DFT results

Task: estimate the r2SCAN+U result for MgFeAlO4 (space group P4122).
Answer: in-plane (ab) hole effective mass 1.8 m_e and hole effective mass along the c axis 7.3 m_e

Task: estimate the r²SCAN result for IrSbTe (space group P213, No. 198) (T/K = 600).
Answer: cubic anharmonic force as a percentage of the harmonic force at classical thermal displacements 17, % of heat-carrying phonon scattering from 4ph processes 8 and percentage of κ_lat carried by phonon coherences 1

Q: What does r2SCAN+SOC give for Ca2MgBi2 (space group Cmc21, No. 36) (remark: The undoped crystal's own electrons and holes change the coefficient by 10 μV/K or more up to 10¹⁸ per cm³ at 300 K, up to 10¹⁹ at 600 K and up to 10¹⁹ at 900 K, and the second set's often at heavier doping and lower temperature too. Those values, of which some even have their sign reversed, hang on the gap, and on giving electrons and holes the same relaxation time. r2SCAN usually makes a gap too narrow. HSE06 gives these bands a gap of 0.20 eV)?
A: The intrinsic carrier density at 300 K is 2.4e+17 cm⁻³, the intrinsic carrier density at 600 K is 3e+18 cm⁻³ and the intrinsic carrier density at 900 K is 1e+19 cm⁻³.

Q: What does r2SCAN with HSE06 band edges give for antisite chromium on the gallium sublattice in RbGaCr2O8 (space group C2/m, No. 12) (atomic chemical potentials pinned by the products of host decomposition) (remark: further charges may be stable)?
A: The midgap formation energy is -0.06 eV.

Task: estimate the r2SCAN+U result for ZnNiGeO4 (space group P4122, No. 91).
Answer: V/N 10 A^3/atom

Q: What does r2SCAN+U+rVV10 give for Ca3VI8 (space group R-3m, No. 166)?
A: The electric field gradient (EFG) V_zz at calcium nuclei is 0.63 ×10²¹ V/m², the EFG asymmetry parameter η at the Ca site is 0.04, the absolute value of the nuclear quadrupole coupling constant of calcium is 0.625 MHz, the highest NQR transition frequency for Ca is 0.134 MHz, the electric field gradient (EFG) V_zz at vanadium nuclei is -0.24 ×10²¹ V/m² and the EFG asymmetry parameter η at the V site is 0.02.

Task: estimate the GGA-PBEsol result for KLiO (space group Cmce) (+2.25% shear strain between [100] and [010]).
Answer: calculated E_g 2.6 eV

Task: estimate the a dielectric-dependent hybrid+SOC result for Ba0.5Pb0.5SnO3/YInO3 on KTa0.75Nb0.25O3(001) (remark: this method failed a lab check: barrier for electrons).
Answer: CBO (YInO3 relative to Ba0.5Pb0.5SnO3) 1.70 eV

Q: What does r2SCAN+rVV10 give for BaYGaS4 (space group P21/m)?
A: The m_e* at 8° from [10−1] is 0.53 m_e, the effective mass of electrons along the crystallographic b axis is 0.60 m_e and the m_e* at 7° from [101] is 0.96 m_e.

Task: estimate the r²SCAN result for MgRu4Sn6 (space group I-42m, No. 121).
Answer: Bader volume averaged over Mg sites 8.2 Å³, Bader volume averaged over Ru sites 20.9 Å³ and Bader volume averaged over Sn sites 22.9 Å³

Q: What does r2SCAN+rVV10 give for In0.59Al0.32Zn0.09O1.455 glass (remark: a learned potential made the glass)?
A: The constant-volume specific heat (harmonic approximation, 500 K) is 0.514 J/g·K and the constant-volume specific heat (harmonic approximation, 600 K) is 0.533 J/g·K.

Q: What does r2SCAN+rVV10 give for sodium chloride (110) (Fm-3m) on a rubidium tetrachlorozincate (001) (Pnma) substrate?
A: The ideal work of separation (W_sep) is 0.380 J m-2, the minimum atom–atom distance between film and substrate is 2.67 Å and the interface dipole potential step ΔV is 0.738 eV.